DFT results

We ran r2SCAN on Ca2Ni3CuAs4 (space group P-4m2) and found that its ε_1 at 633 nm is -5.1 and its imaginary part of the dielectric constant at a wavelength of 633 nm is 7.5. When Y2Cu2Sn (space group Cmmm) is calculated with r2SCAN, the ε_1 at 633 nm is -1.3 and the imaginary part of the dielectric constant at a wavelength of 633 nm is 12. We ran r2SCAN on Mg8Ni2In (space group C2/m) and found that its ε_1 at 633 nm is -18 and its imaginary part of the dielectric constant at a wavelength of 633 nm is 27. We ran r2SCAN on Ag3 Ca2 Pd2 (space group C2/m) and found that its ε_1 at 633 nm is -4.7 and its imaginary part of the dielectric constant at a wavelength of 633 nm is 9.6. We ran r2SCAN on Ge1 P3 Pd4 Sr2 (space group P-4m2) and found that its ε_1 at 633 nm is -8.3 and its imaginary part of the dielectric constant at a wavelength of 633 nm is 10. When Au2 Ga1 Zn3 (space group Pmc21) is calculated with r2SCAN, the ε_1 at 633 nm is -22 and the imaginary part of the dielectric constant at a wavelength of 633 nm is 21. We ran r2SCAN on B2 Ca2 Rh5 Sb1 (space group P4/mbm) and found that its ε_1 at 633 nm is 6.8 and its imaginary part of the dielectric constant at a wavelength of 633 nm is 19. We ran r2SCAN on Ni3P (trinickel phosphide) (space group Pnma) and found that its ε_1 at 633 nm is -6.5 and its imaginary part of the dielectric constant at a wavelength of 633 nm is 17. We ran r2SCAN on Ga7 Pd3 (space group Im-3m) and found that its ε_1 at 633 nm is -11 and its imaginary part of the dielectric constant at a wavelength of 633 nm is 29. When YFe2Al2B (space group P4/mmm) is calculated with r2SCAN, the ε_1 at 633 nm is 1.7 and the imaginary part of the dielectric constant at a wavelength of 633 nm is 13. We ran r2SCAN on C2 Ga1 Nb4 Sn1 (space group P-6m2) and found that its ε_1 at 633 nm is 5.0 and its imaginary part of the dielectric constant at a wavelength of 633 nm is 18. We ran r2SCAN on Al2 Mn1 Si1 (space group P63/mmc) and found that its ε_1 at 633 nm is 10 and its imaginary part of the dielectric constant at a wavelength of 633 nm is 9.0. When CaN2 (calcium diazenide) (space group I4/mmm) is calculated with r2SCAN, the ε_1 at 633 nm is -10 and the imaginary part of the dielectric constant at a wavelength of 633 nm is 10. When Hf2 Mg1 N3 (space group Pnma) is calculated with r2SCAN, the ε_1 at 633 nm is -2.0 and the imaginary part of the dielectric constant at a wavelength of 633 nm is 2.2. When Nb5 Ta6 Ti1 (space group Immm) is calculated with r2SCAN, the ε_1 at 633 nm is -4.1 and the imaginary part of the dielectric constant at a wavelength of 633 nm is 10. When Sr2ZnIn3 (space group Pmm2) is calculated with r2SCAN, the ε_1 at 633 nm is -13 and the imaginary part of the dielectric constant at a wavelength of 633 nm is 18. We ran r2SCAN on Ga1 N2 S1 Zr4 (space group P-6m2) and found that its ε_1 at 633 nm is -1.2 and its imaginary part of the dielectric constant at a wavelength of 633 nm is 18. When Ca3 Mg1 Rh1 (space group C2/m) is calculated with r2SCAN, the ε_1 at 633 nm is -6.1 and the imaginary part of the dielectric constant at a wavelength of 633 nm is 8.3. When Ca2Ga7Al (space group P-4m2) is calculated with r2SCAN, the ε_1 at 633 nm is 7.1 and the imaginary part of the dielectric constant at a wavelength of 633 nm is 34. We ran r2SCAN on La4 Mg3 Pd1 (space group P4/mmm) and found that its ε_1 at 633 nm is -5.1 and its imaginary part of the dielectric constant at a wavelength of 633 nm is 17. When Ge2 La1 Mn1 Nb1 (space group I-4m2) is calculated with r2SCAN, the ε_1 at 633 nm is 9.5 and the imaginary part of the dielectric constant at a wavelength of 633 nm is 18. When Mg1 Pt6 Sb1 (space group Fm-3m) is calculated with r2SCAN, the ε_1 at 633 nm is 12 and the imaginary part of the dielectric constant at a wavelength of 633 nm is 27. We ran r2SCAN on C3 Mo2 Pr2 (space group P21/c) and found that its ε_1 at 633 nm is 3.8 and its imaginary part of the dielectric constant at a wavelength of 633 nm is 17. We ran r2SCAN on Al3 Au2 Ba1 (space group C2/m) and found that its ε_1 at 633 nm is -7.9 and its imaginary part of the dielectric constant at a wavelength of 633 nm is 18.